First-principles data

* tetragonal Ba2MgIn7 in P-4m2: r²SCAN Ba-site Vzz 3.54 ×10²¹ V/m², EFG asymmetry (Ba) 0.79, Ba quadrupolar coupling magnitude 20.2 MHz, frequency of the uppermost Ba NQR line 11.1 MHz, Mg-site Vzz -1.24 ×10²¹ V/m², EFG asymmetry (Mg) 0.00
* trigonal Ag2NiTi2S6 in P-31m: r²SCAN Ti-site Vzz -0.29 ×10²¹ V/m², EFG asymmetry (Ti) 0.00, Ti quadrupolar coupling magnitude 1.71 MHz, frequency of the uppermost Ti NQR line 0.366 MHz, S-site Vzz 3.59 ×10²¹ V/m², EFG asymmetry (S) 0.75
* CuAs2O6 in P42/mnm: r2SCAN+U magnetic transition temperature from mean-field theory (MFT) 84 K, TCW -82 K, spin-wave bandwidth 44 meV, max. magnon speed 29 km s⁻¹
* K4V2O5Se2 in C2/m: r²SCAN formation energy from the elements -2.11 eV atom⁻¹
* cubic Rb2MgSnF6 in Fm-3m: r²SCAN m*_DOS (electrons) 5.1 m0, effective density of states in the conduction band at 300 K 2.9e+20 cm⁻³, energy difference between the first and second conduction bands 0.41 eV, effective mass of a hole (m*h) 4.1 m0, density of states effective mass of holes 14 m0, effective density of states for holes at T = 300 K 1.3e+21 cm⁻³
* CuSeO4 in Pnma, at 300 K: r²SCAN κL along a in a single 100 nm grain 2.3 W/mK, κL ∥ b (within one 100 nm grain) 2.3 W/mK, intragranular κ_lat along the c axis (grain size 100 nm) 1.8 W/mK
* orthorhombic Hf2ZrPd4Si4 in Immm: r²SCAN Hf-site Vzz 9.72 ×10²¹ V/m², EFG asymmetry (Hf) 0.98, Hf quadrupolar coupling magnitude 792 MHz, frequency of the uppermost Hf NQR line 152 MHz, Zr-site Vzz -3.92 ×10²¹ V/m², EFG asymmetry (Zr) 0.72
* monoclinic BaVAs2O8 in P21/c: r2SCAN+U energy above the convex hull 9 meV atom⁻¹, D_calc 4.54 g/cm^3
* monoclinic K2CaP2O6 in C2/m: r²SCAN m*_DOS (electrons) 0.73 m0, effective density of states in the conduction band at 300 K 1.6e+19 cm⁻³, energy difference between the first and second conduction bands 0.74 eV, effective mass of a hole (m*h) 1.5 m0, density of states effective mass of holes 1.7 m0, effective density of states for holes at T = 300 K 5.7e+19 cm⁻³
* hexagonal PtCuAl2 in P-6m2: MACE-MPA-0 (machine-learned potential) lowest zone-center optical phonon frequency (negative if imaginary) 82.36 cm^-1
* tetragonal La2Cu3ZnAl4 in P-4m2: r²SCAN La 5d orbital occupancy per atom 2.4, barycentre of the filled part of the La 5d band referenced to the Fermi energy -2.01 eV, La 4f orbital occupancy per atom 0.1, barycentre of the filled part of the La 4f band referenced to the Fermi energy -1.61 eV, Cu 3d orbital occupancy per atom 9.7, barycentre of the filled part of the Cu 3d band referenced to the Fermi energy -3.29 eV
* monoclinic C11H14N2O2 in C2/c: r2SCAN+rVV10 energy offset between the first and second valence bands 0.00 eV
* trigonal BaMnP2S8 in P-3: r²SCAN (remark: without LO-TO splitting) top zone-centre optical mode 591 cm^-1
* monoclinic BaAg2Al3 in C2/m: r²SCAN g(EF) 0.34 per eV per atom
* monoclinic Li2ScNpTe4 in P2/m: r2SCAN+rVV10 normalized first moment of the occupied Te 5s projected density of states about the VBM -11.16 eV, Te 5p orbital occupancy per atom 4.7, normalized first moment of the occupied Te 5p projected density of states about the VBM -2.79 eV
* tetragonal MgZr2Rh2 in P4/mbm: r²SCAN Zr quadrupolar coupling magnitude 21.1 MHz, frequency of the uppermost Zr NQR line 5.75 MHz, Rh-site Vzz 5.35 ×10²¹ V/m², EFG asymmetry (Rh) 0.55
* hexagonal BaHOI in P63mc: SG4 cell volume per atom 25.5 Å^3/atom
* orthorhombic SnO(SeO3) in Ima2: r²SCAN average phonon frequency of the Sn atoms 206 cm^-1, average phonon frequency of the Se atoms 260 cm^-1, average phonon frequency of the O atoms 437 cm^-1
* orthorhombic cesium sulphate in Pnma: r2SCAN+D3 (remark: the highest polar mode's) νTO(Γ) 1136 cm^-1
* orthorhombic CoNiB in Fmmm: r²SCAN bulk modulus B0 264 GPa
* cubic ZnIn2S4 in Fd-3m, electrons: HSE06 with spin–orbit coupling Seebeck coefficient (1e+18 cm⁻³ doping, 900 K) -458 uV/K, Seebeck coefficient (1e+19 cm⁻³ doping, 900 K) -276 uV/K, Seebeck coefficient (1e+20 cm⁻³ doping, 900 K) -169 uV/K
* hexagonal Fe2BP3O12 in P63/m: GGA-PBEsol formation energy from the elements -2.02 eV atom⁻¹
* orthorhombic Mg2HgSeS2 in Cmc21: Boltzmann equation in r2SCAN+rVV10 relative coherence contribution to the lattice thermal conductivity at 300 K (BTE, r2SCAN) 8.69 %, κL anisotropy (max/min) at 300 K from the r²SCAN phonon BTE 1.92, lowest directional κL at 300 K (r2SCAN, phonon BTE) 1.24 W/mK, average phonon broadening relative to mode frequency at 300 K from the BTE with the r2SCAN functional 3.14 %, direction-averaged lattice thermal conductivity κL at 300 K from dispersion-corrected r2SCAN 1.86 W/mK
* tetragonal Ba2In4Ga3Bi in P-4m2: r²SCAN Ga 4s orbital occupancy per atom 1.2, barycentre of the filled part of the Ga 4s band referenced to the Fermi energy -6.24 eV, Ga 4p orbital occupancy per atom 2.3, barycentre of the filled part of the Ga 4p band referenced to the Fermi energy -2.84 eV, Bi 6s orbital occupancy per atom 1.7, barycentre of the filled part of the Bi 6s band referenced to the Fermi energy -11.18 eV